{"compound": "P63mc GaN(11-20) on Pbcn CaNb2O6(100)", "method": "r²SCAN+rVV10", "work of separation [J/m²]": 1.08, "shortest distance across [Å]": 2.00, "interface dipole [eV]": 3.30}
{"compound": "La₃Sc₂S₇", "space_group": "C2/m", "method": "r²SCAN", "electrons per atom (filled shells, La 5d)": 1.8, "electrons per atom (filled shells, La 4f)": 0.2, "band centre from the Fermi level (filled shells, La 4f) [eV]": -3.29, "electrons per atom (filled shells, Sc 3d)": 1.6, "electrons per atom (filled shells, S 3p)": 4.7, "band centre from the Fermi level (filled shells, S 3p) [eV]": -4.06}
{"compound": "TlEuMo₂O₈", "space_group": "P4/nnc", "system": "at T = 300 K", "method": "r²SCAN", "frequency below which heat is carried (50%) [cm-1]": 78, "frequency below which heat is carried (90%) [cm-1]": 321}
{"compound": "Ba₄GaIr₂O₁₀", "space_group": "Cmc2₁", "method": "r²SCAN", "bulk modulus [GPa]": 104}
{"compound": "Mg2Ga2Se2S3", "space_group": "P-3m1", "system": "(0001) surface", "method": "r²SCAN+rVV10", "surface energy [J/m²]": 0.13}
{"compound": "NiCr₂Se₄", "space_group": "C2/m", "method": "r²SCAN", "remark": "without LO-TO splitting", "top optical phonon [cm⁻¹]": 293}
{"compound": "RbNaAg₂Br₄", "space_group": "I222", "method": "r²SCAN+rVV10", "quadrupole coupling size (Na) [MHz]": 0.618, "highest NQR line (Na) [MHz]": 0.347, "field gradient Vzz (Ag) [×10²¹ V/m²]": -14.1, "field gradient's asymmetry (Ag)": 0.41, "field gradient Vzz (Br) [×10²¹ V/m²]": 21.9, "field gradient's asymmetry (Br)": 0.16}
{"compound": "tetragonal Ga₂AsP (112) [zincblende (110)]/tetragonal InGaP₂ (100) [zincblende (110)] interface, coincidence cell 4", "method": "r²SCAN+rVV10 with dielectric-dependent hybrid r²SCAN band edges", "remark": "not checked against measurements", "valence offset (film less substrate) [eV]": 0.16, "conduction offset (film less substrate) [eV]": 0.11}